Computed values

- Ba2GaNbO6 [Fm-3m]: r2SCAN average Bader volume of Ba 20.6 Å³, average Bader volume of Ga 7.2 Å³, average Bader volume of Nb 8.8 Å³, average Bader volume of O 12.3 Å³